First-principles data

A substitutional lithium impurity at the zinc site in Zn₁₁Cs₈GeS₁₆ (space group P1, triclinic) was studied in the study of a defect (r2SCAN, against HSE06's band edges, with one trapped carrier's self-interaction removed), where its impurity formation energy for a Fermi level at the center of the band gap equals -0.23 eV.